When tetragonal Pd2FeMn (I-4m2) is calculated with PBEsol, the cell volume is 107.7 Å³ and the number of atoms in the cell is 8.

When BeZnGe2As4 (I-42m) is calculated with PET-OMat-S (machine-learned potential), the volume of the conventional unit cell (Z = 2) is 349.2 Å³.

We ran PBE on hexagonal Al3Ti2C4 (P63/mmc) and found that its unit-cell volume (18 atoms) is 195.7 Å³.

We ran r2SCAN on Ta19C20 (P4/m) and found that its volume of the conventional unit cell is 441.5 Å³ and its number of atoms in the cell is 39.

We ran HSE06 on Ca2ZrMnO6 (Fm-3m) (remark: not the ground state) and found that its volume of the unit cell (Z = 4) is 473.4 Å³ and its volume per atom is 11.84 Å³.

When Pd4SiGe3 (Pmm2) is calculated with PBEsol, the unit cell volume is 155.5 Å³, the number of formula units Z is 1 and the volume per atom is 19.44 Å³.

When SnVO4 (Cmmm) is calculated with r2SCAN, the unit cell volume is 131.0 Å³ and the number of atoms in the cell is 12.

When tetragonal Ga2TlP3 (I-4m2) is calculated with PBE, the cell volume (12 atoms) is 277.8 Å³.

We ran r2SCAN on cubic TlRh2Mg (Fm-3m) and found that its unit cell volume (Z = 4) is 258.1 Å³.

When orthorhombic MoNbTa2P4 (Pmm2) is calculated with PBEsol, the unit cell volume is 121.2 Å³, the number of atoms in the cell is 8 and the volume per atom is 15.15 Å³.

When rhombohedral SnMn3O (R-3m) is calculated with PBE, the conventional cell volume (hexagonal axes) is 204.5 Å³ and the number of atoms in the cell is 15.

We ran MACE-MPA-0 (a learned potential that was trained on PBE), at its own relaxed structure and not DFT's on A15 PbNb3 (Pm-3n) and found that its cell volume (8 atoms) is 154.8 Å³.

When monoclinic Bi2Pb2Sr2AsCl3 (Cm) is calculated with PBE, the cell volume (20 atoms) is 654.4 Å³ and the volume per atom is 32.72 Å³.

When Cd2AuGaTe4 (I-42m) is calculated with r²SCAN+rVV10, the unit cell volume is 511.4 Å³ and the number of formula units Z is 2.

We ran PET-OMat-S (machine-learned potential) on orthorhombic MnNb5 (Cmmm) and found that its volume of the conventional unit cell (Z = 2) is 205.1 Å³.

When Ti5Al (Cmmm) is calculated with HSE06, the unit cell volume (12 atoms) is 201.6 Å³.